We ran r2SCAN + SOC on PdGeS (Pca21) (remark: The undoped crystal's own electrons and holes change the coefficient by 10 μV/K or more up to 10¹⁸ per cm³ at 300 K, up to 10¹⁹ at 600 K and up to 10²⁰ at 900 K, and the second set's often at heavier doping and lower temperature too. Those values, of which some even have their sign reversed, hang on the gap, and on giving electrons and holes the same relaxation time. r2SCAN usually makes a gap too narrow. HSE06 gives these bands a gap of 0.46 eV) and found that its Seebeck coefficient at zero doping and 300 K with 1/τ(E) ∝ DOS(E) is -431 μV/K, its Seebeck coefficient at zero doping and 600 K with 1/τ(E) ∝ DOS(E) is -239 μV/K and its Seebeck coefficient at zero doping and 900 K with 1/τ(E) ∝ DOS(E) is -167 μV/K.
When the (101) surface of GeTe2 (I-42d) (ending in half a plane of Te over Te and Ge) is calculated with r2SCAN+rVV10, the tensile surface stress τ averaged over in-plane directions is 0.7 N/m.